* trigonal TlNaTeBr6 in P-31c: r2SCAN+rVV10 number of 6s electrons per thallium atom in filled states 1.9, centre of gravity of the occupied Tl 6s states with respect to the top of the valence band -3.65 eV, number of 6p electrons per thallium atom in filled states 0.8, number of 5s electrons per tellurium atom in filled states 2.0, centre of gravity of the occupied Te 5s states with respect to the top of the valence band -11.30 eV, number of 5p electrons per tellurium atom in filled states 2.8